DFT results

## V8Ir (I4/mmm)
TM results
unit-cell volume: 238.7 Å³
number of atoms in the cell: 18
volume per atom: 13.26 Å³

## CeMnCuGe2 (I-4m2)
r²SCAN results
remark: doubtful: the cell isn't fully relaxed
unit-cell volume (Z = 2): 183.8 Å³

## Ba2LaRuO6 (P-1)
HSE results
remark: not the ground state
unit-cell volume: 155.2 Å³
number of formula units Z: 1

## LaFeSi2 (R-3m)
MACE-MPA-0 (machine-learned potential) results
unit-cell volume (hexagonal axes): 221.3 Å³
number of formula units Z: 3

## Zr5CuIn3 (P-62m)
r²SCAN results
unit-cell volume (Z = 2): 386.5 Å³

## Mg2PtTe (R-3m)
r2SCAN+rVV10 results
unit-cell volume (hexagonal axes, Z = 3): 263.8 Å³

## Hg2Cd3SSe4 (R3m)
HSE results
unit-cell volume (hexagonal axes): 854.9 Å³
number of formula units Z: 3
volume per atom: 28.50 Å³

## K2IBr (P4/mmm)
PET-OMat-S (machine-learned potential) results
unit-cell volume: 169.7 Å³
number of formula units Z: 1

## W3Ti (Ama2)
GGA-PBEsol results
unit-cell volume: 253.5 Å³
number of formula units Z: 4

## ScTiIr5P2 (P4/mmm)
r²SCAN results
unit-cell volume: 131.6 Å³
number of formula units Z: 1

## Sn4SSe2Te (Cm)
GGA-PBE results
unit-cell volume: 466.9 Å³
number of formula units Z: 2

## ZrTiTe4 (P2/m)
rVV10 results
unit-cell volume: 178.0 Å³
number of formula units Z: 1
volume per atom: 29.66 Å³

## LaLuCu2O2Se2 (P4mm)
GGA-PBEsol results
unit-cell volume (Z = 1): 131.0 Å³

## Sr2Lu2Cu2Se3S3 (Cm)
r²SCAN results
unit-cell volume: 538.3 Å³
number of atoms in the cell: 24

## 4H-stannic selenide (P63mc)
DFT-LDA results
unit-cell volume: 147.3 Å³
number of formula units Z: 2

## Al4As3Sb (Pmm2)
PET-OMAD-S+D3(BJ) (machine-learned potential) results
unit-cell volume: 188.8 Å³
number of atoms in the cell: 8

## La3Au3Bi4 (I-43d)
GGA-PBEsol results
unit-cell volume: 1080 Å³
number of atoms in the cell: 40

## K2ErBiTe4 (P2/m)
r2SCAN+rVV10 results
unit-cell volume (Z = 1): 283.0 Å³

## Hf4NbW3C6 (P1)
GGA-PBEsol results
unit-cell volume: 176.1 Å³
number of formula units Z: 1

## TaAl12 (Im-3)
PET-OMat-S (machine-learned potential) results
unit-cell volume: 450.8 Å³
number of formula units Z: 2

## Ca2PtAu (Fm-3m)
OFR2 results
unit-cell volume: 345.5 Å³
number of formula units Z: 4
volume per atom: 21.59 Å³

## NiHf11O24 (P-1)
r²SCAN results
unit-cell volume (72 atoms): 819.4 Å³

## CsTi4Ge2Si2Te4 (Cmmm)
r²SCAN results
unit-cell volume (Z = 4): 1319 Å³

## NaGe2 (C2/m)
r²SCAN results
unit-cell volume (24 atoms): 567.8 Å³
volume per atom: 23.66 Å³

## AgCu2Al2 (R3m)
PET-OMat-S (machine-learned potential) results
unit-cell volume (hexagonal axes): 218.3 Å³
number of atoms in the cell: 15
volume per atom: 14.56 Å³

## Cu2InRuO6 (P-1)
r²SCAN results
unit-cell volume (20 atoms): 223.6 Å³

## sulphotsumoite (Bi3Te2S)
r2SCAN+rVV10 results
unit-cell volume: 387.8 Å³
number of atoms in the cell: 12

## HfCr4Al3 (P4/mmm)
MACE-MPA-0 (machine-learned potential) results
unit-cell volume (8 atoms): 119.2 Å³

## CsTlPb (Cm)
r²SCAN results
unit-cell volume: 537.5 Å³
number of atoms in the cell: 12

## W2Mo2Se3Te5 (Pm)
r2SCAN+rVV10 results
unit-cell volume (12 atoms): 292.1 Å³

## AgInO(AsO4) (C2/m)
r2SCAN+rVV10 results
unit-cell volume: 468.8 Å³
number of formula units Z: 4

## W15Co (Pm-3m)
EAM (force field) results
unit-cell volume (16 atoms): 251.2 Å³